First-principles data

Compound & Space group & Case & Method & Remark & Bulk CBM minus lowest unoccupied surface-state energy [eV] & Half the trace of the surface stress tensor (tensile positive) [N/m] \\
\hline
Ba$_{3}$OP$_{2}$ & Pbam & (010)-oriented surface, top layer Ba, then O & r2SCAN+rVV10 & The ionisation energy lies outside the usual range, so it may be wrong & 0.53 & 1.0 \\